Calculated properties

When CdHf5 (space group P4/mmm) (-1% uniaxial strain parallel to [100]) is calculated with SevenNet-l3i5 (machine-learned potential), the min. optical phonon freq. at Γ (imag. as negative) is 38.73 cm^-1.

When CuPdAsS (space group P4/nmm) is calculated with r²SCAN, the min. optical phonon freq. at Γ (imag. as negative) is 33.51 cm^-1.

When chalcopyrite MgSiP2 (space group I-42d) is calculated with r²SCAN, the min. optical phonon freq. at Γ (imag. as negative) is 133.2 cm^-1, the mean κ_lat (T = 300 K) is 27.28 W/(m·K), the lattice thermal conductivity perpendicular to the c axis at 300 K is 27.43 W/(m·K), the c-axis component of the lattice thermal conductivity tensor at 300 K is 26.96 W/(m·K) and the Tr(κL)/3 at 300 K with zero isotopic mass variance is 27.94 W/(m·K).

We ran PBEsol on MgIr2Sn2 (space group P-3m1) (-0.75% biaxial strain in the (11-20) plane) and found that its min. optical phonon freq. at Γ (imag. as negative) is 74.99 cm^-1.